1. Y4Cu3Sb8 (I-42m): r²SCAN total DOS at the Fermi energy calculated with SOC 0.26 per eV per atom
2. Ti4Ir5Al (P4/mmm): r²SCAN total DOS at the Fermi energy calculated with SOC 1.05 per eV per atom, cohesive energy per atom with spin-orbit coupling (SOC) 6.30 eV atom⁻¹
3. Sc8PTe3S3 (R-3m): r²SCAN total DOS at the Fermi energy calculated with SOC 0.37 per eV per atom
4. monoclinic Hf-Pt-Au compound Hf4Pt3Au (Pm, no. 6): r²SCAN total DOS at the Fermi energy calculated with SOC 0.47 per eV per atom
5. Ba4Pd2Pt (I-42d): r²SCAN total DOS at the Fermi energy calculated with SOC 0.46 per eV per atom
6. L12 TaCo3: r²SCAN total DOS at the Fermi energy calculated with SOC 0.67 per eV per atom, cohesive energy per atom with spin-orbit coupling (SOC) 5.43 eV atom⁻¹
7. orthorhombic Pd-Au-Zn compound Pd3Au2Zn (Cmmm, no. 65): r²SCAN total DOS at the Fermi energy calculated with SOC 0.21 per eV per atom
8. orthorhombic La-Sn-Bi compound La2Sn3Bi3 (Pmmm, no. 47): r²SCAN+rVV10 total DOS at the Fermi energy calculated with SOC 0.78 per eV per atom